Calculations on K2PuBr5 (space group Pnma, No. 62) with r2SCAN+U yield an E above hull of 0.0 meV atom⁻¹ and a density ρ of 4.61 g/cm^3.

With r2SCAN+rVV10, we obtain for C12H16O5 (space group P-1, No. 2) an E above hull of 338 meV atom⁻¹, an E_coh of 4.57 eV/atom and a density ρ of 1.41 g/cm^3.